Q: What does r²SCAN+rVV10 with HSE06 band edges give for the ScF3 (110)/SiO2 (100) [P4_12_12] heterojunction?
A: The valence offset (film less substrate) is -1.72 eV and the conduction offset (film less substrate) is -0.484 eV.

Q: What does r²SCAN+rVV10 with HSE06 band edges give for Pnma Bi2S3(100) on P21/c Ca3WO6(010)?
A: The valence offset (film less substrate) is 1.34 eV and the conduction offset (film less substrate) is -1.65 eV.